Simulation summary

We ran PBEsol+DMFT at 600 K on double perovskite Mn2CrSbO6 and found that its magnetic ions' share of the states at the poorer edge of the gap by DMFT, taken as 0 if there is no gap or a wide band sets it is 54 %.